First-principles data

Crystal  Symmetry  Theory  Electronic contribution to the relative permittivity at the HSE06 level
LiInTe2  Pmc21  HSE06, on the structure from r²SCAN+rVV10  6.20
KTiTaO5  Pnma  HSE06, on the structure from r²SCANh  3.69